We ran DFT-PBEsol on rutile RhO<sub>2</sub> and found that its volume of the unit cell is 61.41 Å³ and its number of atoms in the cell is 6.
When rhombohedral AuPt (R-3m) is calculated with MACE-MPA-0 (machine-learned potential), the volume of the unit cell (hexagonal axes, Z = 3) is 100.2 Å³ and the volume per atom is 16.69 Å³.
When BiScO4 (I41md) is calculated with DFT-HSE06, the volume of the unit cell (Z = 4) is 307.4 Å³ and the volume per atom is 12.81 Å³.
When rhombohedral HgMgO<sub>2</sub> (R-3m) is calculated with PBEsol+D3(BJ), the volume of the unit cell (hexagonal axes) is 155.5 Å³, the number of formula units Z is 3 and the volume per atom is 12.96 Å³.
We ran DFT-r2SCAN on monoclinic MoTl<sub>2</sub>Se<sub>4</sub> (C2) and found that its volume of the unit cell (Z = 16) is 3054 Å³ and its volume per atom is 27.27 Å³.
We ran r2SCAN+SOC on orthorhombic PtIrW<sub>2</sub> (Pmmm) and found that its volume of the unit cell is 60.24 Å³ and its number of formula units Z is 1.
We ran DFT-r2SCAN on hexagonal Zr<sub>4</sub>Sc<sub>9</sub>KO<sub>2</sub> (P-6m2) and found that its volume of the unit cell (16 atoms) is 352.0 Å³ and its volume per atom is 22.00 Å³.
When rhombohedral MnGe<sub>2</sub>Se<sub>4</sub> (R-3m) is calculated with r2SCAN+rVV10, the volume of the unit cell (hexagonal axes) is 457.8 Å³, the number of formula units Z is 3 and the volume per atom is 21.80 Å³.
We ran DFT-r2SCAN on K3ZnF6 (P-1) and found that its volume of the unit cell (10 atoms) is 162.9 Å³.
We ran DFT-r2SCAN on Cu4Mo5O17 (P-1) and found that its volume of the unit cell is 624.5 Å³, its number of formula units Z is 2 and its volume per atom is 12.01 Å³.
We ran DFT-r2SCAN on cubic MoTi<sub>3</sub>C<sub>4</sub> (Pm-3m) and found that its volume of the unit cell is 80.88 Å³ and its number of formula units Z is 1.
We ran DFT-r2SCAN on Mn2Co4Ga2C (I4/mmm) (remark: doubtful: it relaxed to a cell whose proportions differ from the given one's by over 8%) and found that its volume of the unit cell is 202.2 Å³ and its number of formula units Z is 2.
We ran DFT-r2SCAN on monoclinic Au<sub>2</sub>NaRb<sub>3</sub>P<sub>2</sub> (Pm) and found that its volume of the unit cell (8 atoms) is 236.6 Å³.
When tetragonal AgAuCa<sub>2</sub> (P4/mmm) is calculated with DFT (LDA), the volume of the unit cell (4 atoms) is 88.41 Å³ and the volume per atom is 22.10 Å³.
When cubic Nb<sub>2</sub>O<sub>3</sub>F<sub>3</sub> (I2<sub>1</sub>3) is calculated with r2SCAN+rVV10, the volume of the unit cell is 496.6 Å³, the number of atoms in the cell is 32 and the volume per atom is 15.52 Å³.
We ran PET-OMat-S (machine-learned potential) on tetragonal GaAgSeTe (P4mm) and found that its volume of the unit cell is 94.05 Å³, its number of atoms in the cell is 4 and its volume per atom is 23.51 Å³.
We ran DFT-PBEsol on CsGeI3 (R3m) and found that its volume of the unit cell (hexagonal axes) is 611.4 Å³, its number of formula units Z is 3 and its volume per atom is 40.76 Å³.
When Be2Si2BiSb3 (C2) is calculated with MACE-MPA-0 (machine-learned potential), the volume of the unit cell (16 atoms) is 413.3 Å³ and the volume per atom is 25.83 Å³.
We ran DFT-r2SCAN on tetragonal Cu<sub>4</sub>NiMg<sub>5</sub> (P4/mmm) and found that its volume of the unit cell (10 atoms) is 148.9 Å³ and its volume per atom is 14.89 Å³.
When NaLi2Se2S7 (Imm2) is calculated with r2SCAN+D3(BJ)-ATM, the volume of the unit cell (Z = 2) is 507.2 Å³.
When KO2 (C2/c) is calculated with DFT-r2SCAN, the volume of the unit cell is 229.9 Å³, the number of formula units Z is 4 and the volume per atom is 19.16 Å³.
When monoclinic Hg<sub>2</sub>Cd<sub>4</sub>S<sub>3</sub>TeSe<sub>2</sub> (Cm) is calculated with PET-OMAD-S (machine-learned potential), the volume of the unit cell is 659.6 Å³ and the number of atoms in the cell is 24.
We ran r2SCAN+rVV10 on cubic CuRu<sub>2</sub>W (Fm-3m) and found that its volume of the unit cell is 218.1 Å³ and its number of atoms in the cell is 16.
When cubic AlInS<sub>3</sub> (Pm-3m) is calculated with SevenNet-0 (machine-learned potential), the volume of the unit cell (Z = 1) is 104.0 Å³.